DFT results

Calculations on a KNdTe2(10-14)/DyNiSb(110) junction with r2SCAN+rVV10 yield an ideal work of separation of 0.955 J/m², a minimum distance across the interface d_min of 2.60 Å and an interfacial dipole of -0.469 eV.
With r²SCAN, we obtain for the La-Rh-Au compound La2Rh3Au4 (Fmmm) a magnetic moment per atom of 0.15 Bohr magnetons per atom.
With r²SCAN, we obtain for Ti4C2BiAs (P-6m2) an unscreened Drude ħω_p of 3.88 eV, a minimum Drude plasma frequency over polarization directions of 2.03 eV, a position of the lowest plasmon resonance of 19.49 eV, a plasmonic quality factor −ε1/ε2 at 633 nm of 0.01, a solar absorptance of an opaque sample of 43 % and a T_lum (film thickness 10 nm) of 31 %.
With r²SCAN, we obtain for the sodium chromium hafnium sulfide Na2CrHfS4 (P2/m) a magnetic moment per atom of 0.00 Bohr magnetons per atom.